r2SCAN gives Mg6AgGa2 in C2/m a compression modulus of 50 GPa.